Fm-3m SrS(100)/I-42d ZnSnAs2(110) stack, lattice match 2; r²SCAN+rVV10 with HSE06 band edges; valence band lineup (SrS measured from ZnSnAs2) -1.04 eV; conduction band lineup (SrS measured from ZnSnAs2) 1.74 eV